First-principles data

DyWO4Br (space group P-1)
functional: r2SCAN
splitting of the top two valence bands: 0.54 eV

double perovskite Sr2CaWO6 (space group P21/c, #14)
functional: r2SCAN
splitting of the top two valence bands: 0.00 eV